First-principles data

| Crystal | Space group | Theory | Result |
|---|---|---|---|
| cubic CsPbI$_{3}$ | - | DFT-PBEsol | cell volume V 244.9 Å³; number of atoms in the cell 5; volume per atom 48.97 Å³ |
| BaCu$_{2}$Te$_{2}$ | I4/mmm, tetragonal | DFT-r2SCAN | unit-cell volume (10 atoms) 258.8 Å³ |
| Sr$_{6}$Yb$_{2}$As$_{2}$Te$_{5}$ | R$\bar{3}$m, rhombohedral | r2SCAN+rVV10 | cell volume (hexagonal axes) 1553 Å³; number of atoms in the cell 45 |
| PbCdS$_{2}$ | P3m1, trigonal | PET-OMat-S (machine-learned potential) | cell volume 123.3 Å³; number of atoms in the cell 4 |
| AlB$_{2}$N$_{3}$ | R32, rhombohedral | rVV10 | volume of the unit cell (hexagonal axes) 393.7 Å³; number of formula units Z 6 |
| WNb$_{2}$S$_{3}$Se$_{3}$ | P3m1, trigonal | rev-vdW-DF2 | unit cell volume 178.3 Å³; number of formula units Z 1 |
| CaMn$_{2}$O$_{4}$ | Fddd, orthorhombic | DFT-r2SCAN | unit cell volume (56 atoms) 655.8 Å³ |
| Tl4TeSe3 | C2/c | r2SCAN+rVV10 | conventional cell volume 986.6 Å³; number of formula units Z 4 |
| brannerite-type ZnV$_{2}$O$_{6}$ | - | r2SCAN+rVV10 | cell volume 193.9 Å³; number of formula units Z 2 |
| Cr3Si-type Nb$_{3}$Rh | - | vdW-DF3-opt1 | cell volume (Z = 2) 134.2 Å³ |
| Sc$_{4}$Mg$_{23}$ | F$\bar{4}$3m, cubic | DFT-r2SCAN | cell volume (Z = 4) 2505 Å³ |
| Ti4CoNi3Ge4 | I-42m | PET-OMat-S (machine-learned potential) | cell volume V 340.0 Å³; number of formula units Z 2 |
| TiWIr$_{2}$Pt$_{2}$Zn$_{2}$ | P$\bar{4}$m2, tetragonal | DFT-r2SCAN | cell volume (8 atoms) 116.2 Å³ |
| NpNH | P4/nmm, tetragonal | DFT-r2SCAN | unit cell volume 80.40 Å³; number of atoms in the cell 6 |
| SrPdAl | P-62m | PET-OMat-S (machine-learned potential) | volume of the conventional unit cell (9 atoms) 204.9 Å³; volume per atom 22.76 Å³ |
| La$_{2}$ScGaO$_{6}$ | Fm$\bar{3}$m, cubic | SevenNet-l3i5 (machine-learned potential) | cell volume 507.1 Å³; number of formula units Z 4 |
| PuRh$_{2}$ | Fd$\bar{3}$m, cubic | DFT-HSE06 | cell volume V 418.8 Å³; number of atoms in the cell 24 |
| Gadox (Gd$_{2}$O$_{2}$S) | - | r2SCAN+rVV10 | unit cell volume 84.90 Å³; number of atoms in the cell 5 |
| Cs$_{5}$GeP$_{3}$ | P$\bar{6}$2m, hexagonal | DFT-r2SCAN | volume of the conventional unit cell (9 atoms) 401.0 Å³ |
| Ca2AuZn2 | Immm | r2SCAN+SOC | cell volume (Z = 2) 222.3 Å³ |
| CuSe | Pmmn, orthorhombic | DFT (LDA) | cell volume V 69.77 Å³; number of atoms in the cell 4 |
| Pt$_{5}$Al$_{6}$ | Immm, orthorhombic | r2SCAN+rVV10 | cell volume 329.5 Å³; number of atoms in the cell 22; volume per atom 14.98 Å³ |
| YNbO$_{4}$ | P2$_{1}$, monoclinic | MACE-MPA-0 (machine-learned potential) | volume of the unit cell 150.4 Å³; number of formula units Z 2; volume per atom 12.53 Å³ |
| Na$_{2}$PbF$_{6}$ | Immm, orthorhombic | r2SCAN+rVV10 | volume of the conventional unit cell (18 atoms) 227.2 Å³ |